Researchers measured Co (fcc, Fm-3m, 4 atoms per cell, high-temperature phase) and found that its cell volume V is 44.51 Å³.